First-principles data

At the DFT-HSE06 level, Cu2LaMg in Fm-3m, cubic shows a unit-cell volume (Z = 4) of 334.3 Å³. At the DFT-r2SCAN level, GaMg2Li in P63/mmc, hexagonal shows a unit-cell volume of 155.4 Å³ and a number of atoms in the cell of 8.